Computed values

Compound	Symmetry	Method	Remark	Result
NaZr2H3O3	R3m	r2SCAN+rVV10	-	conventional cell volume (hexagonal axes) 303.2 Å³; number of formula units Z 3
tetragonal AlZnScC2	P-4m2, #115	PBEsol	-	conventional cell volume (Z = 1) 66.04 Å³
tetragonal ZnRu3Hf4	P4/mmm, #123	HSE06	-	conventional cell volume 137.2 Å³; number of formula units Z 1; volume per atom 17.15 Å³
NaCl-type zirconium monosulfide	-	MACE-MPA-0 (machine-learned potential)	-	conventional cell volume (8 atoms) 143.6 Å³
cubic Zn4Si	Im-3m, #229	PBEsol	-	conventional cell volume 174.4 Å³; number of atoms in the cell 10; volume per atom 17.44 Å³
RuCo2IrSi8	Pmmm	PBEsol	-	conventional cell volume 164.0 Å³; number of atoms in the cell 12; volume per atom 13.67 Å³
trigonal RhKTe2	P-3m1, #164	r2SCAN+rVV10	-	conventional cell volume 111.0 Å³; number of atoms in the cell 4; volume per atom 27.74 Å³
orthorhombic Pd2HfMg2	Cmmm, #65	r²SCAN	-	conventional cell volume (Z = 2) 195.7 Å³
tetragonal Sn2PdNiSr	P4/nmm, #129	r²SCAN	-	conventional cell volume 221.9 Å³; number of atoms in the cell 10
hexagonal ordered W0.5Mo0.5S2	P-6m2, #187	r2SCAN+D3(BJ)	-	conventional cell volume (6 atoms) 107.5 Å³
monoclinic Mo2FeCuO8	C2/c, #15	r2SCAN+U	-	conventional cell volume 672.5 Å³; number of atoms in the cell 48
NbHfTaC3	Imm2	HSE06	-	conventional cell volume (12 atoms) 137.3 Å³
orthorhombic CoFe3	Pmmn, #59	r²SCAN	doubtful: it relaxed to a cell whose proportions differ from the given one's by over 8%	conventional cell volume (Z = 2) 94.20 Å³
triclinic TcHF6	P-1, #2	r2SCAN+rVV10	-	conventional cell volume 94.32 Å³; number of formula units Z 1
rhombohedral zinc silicon nitride (ZnSiN2)	R-3m, #166	r²SCAN	-	conventional cell volume (hexagonal axes) 102.8 Å³; number of atoms in the cell 12
PbCdTe2	R-3m	PET-OMat-S (machine-learned potential)	-	conventional cell volume (hexagonal axes, Z = 3) 384.3 Å³
tetragonal Be2CaGe2	P4/nmm, #129	r²SCAN	-	conventional cell volume 158.5 Å³; number of atoms in the cell 10
rhombohedral ScNaSe2	R-3m, #166	r²SCAN	-	conventional cell volume (hexagonal axes) 275.7 Å³; number of formula units Z 3
chalcostibite copper antimony disulfide	Pnma, #62	MS2	-	conventional cell volume (Z = 4) 327.2 Å³
orthorhombic SnZnO2	Imma, #74	PBE	-	conventional cell volume 299.7 Å³; number of atoms in the cell 16
tetragonal PuBaRb2F8	I-4m2, #119	r2SCAN+U	-	conventional cell volume 448.1 Å³; number of atoms in the cell 24; volume per atom 18.67 Å³
monoclinic GaTlCs6Sb4	P2_1/m, #11	r²SCAN	-	conventional cell volume (Z = 2) 1219 Å³
hexagonal BeCuAs	P6_3/mmc, #194	PBE	-	conventional cell volume 86.09 Å³; number of formula units Z 2
hexagonal GaNaSi	P6_3/mmc, #194	PET-MAD-S 1.6 (machine-learned potential)	-	conventional cell volume (6 atoms) 133.2 Å³
monoclinic Cd4AtI7	Cm, #8	r2SCAN+rVV10	-	conventional cell volume (Z = 2) 869.1 Å³
La3BiThSbHO3	Pmm2	r²SCAN	-	conventional cell volume 216.6 Å³; number of atoms in the cell 10
hexagonal Re2N	P6_3/mmc, #194	rev-vdW-DF2	-	conventional cell volume 69.00 Å³; number of atoms in the cell 6
tetragonal chromium niobate (CrNbO4)	P-42_1m, #113	r2SCAN+U	-	conventional cell volume 130.7 Å³; number of formula units Z 2; volume per atom 10.89 Å³
orthorhombic GaZnPS	Pbcn, #60	r2SCAN+rVV10	-	conventional cell volume (Z = 8) 674.9 Å³
rhombohedral Y4Ba3O9	R-3c, #167	r²SCAN	-	conventional cell volume (hexagonal axes, 96 atoms) 1633 Å³
demicheleite-(I) (bismuth sulfoiodide)	-	BLYP	it relaxed far from the starting structure	conventional cell volume (Z = 4) 610.7 Å³
monoclinic TlRbO	C2/m, #12	optB86b-vdW	-	conventional cell volume (Z = 4) 303.8 Å³; volume per atom 25.32 Å³